tetragonal CoCu2Ba2O2S2 (space group I4/mmm, no. 139) was studied in r2SCAN (remark: In frozen waves, with the same functional and other k-points, the mode nearest to the one at 293 cm⁻¹ lies at 311, so that frequency is doubtful), where its highest mode slope equals 9.4 cm-1/GPa, its highest mode Gruneisen parameter equals 1.66, its least Gruneisen parameter of modes from 50 cm-1 equals 0.69 and its bulk modulus equals 83 GPa.
Within r2SCAN+rVV10, monoclinic Ca6P2NBr3 (space group C2/m, no. 12) is found to have an energy above hull of 28 meV/atom, a cohesive energy of 4.21 eV/atom and a density of 3.15 g/cm³.